Simulation summary

crystal	symmetry	theory	result
CsAgMgBr4	P21/m	r2SCAN+rVV10 shifted to the HSE06 gap	refractive index at 589 nm (at 37° from a) 1.82; refractive index at 589 nm (along b) 1.82; refractive index at 589 nm (at 13° from c) 1.85
SrSnF6	R-3	rev-vdW-DF2	computed band gap 5.02 eV
LaNiPdSbAs	P4/nmm, No. 129	r2SCAN meta-GGA	mean Bader charge (La) 1.60 e; mean Bader charge (Ni) -0.38 e; mean Bader charge (Pd) -0.40 e; mean Bader charge (Sb) -0.21 e; mean Bader charge (As) -0.61 e
BVO (BiVO$_{4}$)	Pbcn, No. 60	r2SCAN meta-GGA	rms displacement at 298 K (O, a) 0.104 Å; rms displacement at 298 K (O, b) 0.105 Å; rms displacement at 298 K (O, c) 0.104 Å